Computed values

HSEsol run on MgScAg2 (Fm-3m) finished: N(E) within ~0.2 eV of EF = 0.523 states/eV per atom, average electron speed at the Fermi level = 6.688 10⁵ m/s
HSE06 run on Ti4InGeN2 (P-6m2) finished: N(E) within ~0.2 eV of EF = 0.387 states/eV per atom